Simulation summary

amorphous O<sub>60</sub>Al<sub>40</sub>, Ce incorporated on the Al site, site-averaged, E<sub>F</sub> at VBM, μ from fcc Ce and fcc Al | r2SCAN meta-GGA (remark: the same calculation in HSE06 failed its lab check; a learned potential made the glass) | E<sub>form</sub> for charge state +1: -1.43 eV | E<sub>form</sub> for charge state 0: 0.59 eV | E<sub>form</sub> for charge state -1: 5.15 eV
SrMnZnAs (P4/nmm) | DFT (PBEsol) | electronic density of states near the Fermi level (within about 0.2 eV): 0.572 states/eV per atom | spin polarization P close to the Fermi level: -12.53 % | G<sub>H</sub>: 19.99 GPa | E<sub>VRH</sub>: 53.74 GPa | single-crystal elastic constant C11: 94.97 GPa | single-crystal elastic constant C12: 48.17 GPa
MgPd8Zn2 (C2/m) | r2SCAN meta-GGA | abs. cross section per particle volume (small sphere in water, 400–700 nm): 18 μm²/μm³ | abs. cross section per particle volume (small sphere in water, 700–1350 nm): 4.3 μm²/μm³
Rb2MnH5 (P4/mmm), at 300 K | r2SCAN meta-GGA | constant-volume heat capacity: 1.34 MJ/(m³ K) | heat-capacity-weighted anharmonic linewidth (% of frequency): 4.5
PtCuSb (Cmce) | r2SCAN meta-GGA | Pt 5d contribution to N(E<sub>F</sub>) in states per eV per Pt atom: 0.25 | Cu 3d contribution to N(E<sub>F</sub>) in states per eV per Cu atom: 0.13 | Sb 5s contribution to N(E<sub>F</sub>) in states per eV per Sb atom: 0.046 | Sb 5p contribution to N(E<sub>F</sub>) in states per eV per Sb atom: 0.41
Ag<sub>2</sub>CdSnSe<sub>2</sub>S<sub>2</sub> (Fmm2), hole transport | r²SCAN + spin-orbit coupling (remark: The undoped crystal's own electrons and holes change the coefficient by 10 μV/K or more up to 10¹⁹ per cm³ at 600 K and up to 10²⁰ at 900 K, and the second set's often at heavier doping and lower temperature too. Those values, of which some even have their sign reversed, hang on the gap, and on giving electrons and holes the same relaxation time. r2SCAN usually makes a gap too narrow. HSE06 gives these bands a gap of 0.91 eV) | (S²σ/τ)_max at T = 300 K subject to abs(S) ≥ 100 μV/K: 12 ×10¹⁰ W/(m K² s)
LaPd<sub>2</sub>Cu (I4/mmm), (101) facet | r2SCAN meta-GGA (remark: perhaps lowered by a distortion) | surface formation energy: 0.87 J/m^2
TiVB<sub>4</sub> (Immm) | r2SCAN meta-GGA | bandwidth of hyperbolic dispersion: 0.00 eV | avg. Im ε<sub>inter</sub> for λ from 800 to 2500 nm: 28
Ti<sub>6</sub>TaFe<sub>5</sub> (Immm) | r2SCAN meta-GGA | absolute local spin moment on Ta including SOC: 0.45 Bohr magnetons | total m<sub>s</sub> (with SOC): 4.05 μB per formula unit
Na4FeCl6F (F-43m) | HSE06 hybrid DFT | maximum absolute local magnetic moment on Fe (atomic-sphere integration): 4.15 Bohr magnetons
LiSc<sub>4</sub>Ir<sub>2</sub> (R-3m) | HSE06 hybrid DFT | V/N: 19.1 Å³ per atom
Ti<sub>3</sub>PtN (R-3c) | r2SCAN meta-GGA | magnitude of the N quadrupole coupling constant: 0.061 MHz | frequency of the uppermost N NQR line: 0.046 MHz
LiInTeS<sub>4</sub> (Imma) | r2SCAN meta-GGA | m<sub>e</sub>*: 0.30 m_0
Ge<sub>2</sub>STe (R3m), under biaxial strain of -0.75% in the (0001) plane | DFT (PBEsol) | lattice parameter a: 3.940 Å | unit-cell parameter c: 19.86 Å | mass per unit volume: 5.690 g/cm3 | mean nearest-neighbour distance: 2.694 Å | distance from tellurium to the closest atom in its first coordination shell: 2.799 Å | longest center-to-vertex distance in the Te coordination polyhedron: 3.047 Å
P4/nmm SnO(001) on Pnma MoO3(100) | r²SCAN+rVV10 with HSE06 band edges | hole barrier from SnO into MoO<sub>3</sub>: 2.79 eV | electron barrier from MoO<sub>3</sub> into SnO: -0.176 eV
LaMgB (Cmcm) | r2SCAN meta-GGA | reflection dip wavelength λ<sub>dip</sub>: 400 nm | reflectivity at the bottom of the spectral dip: 47 %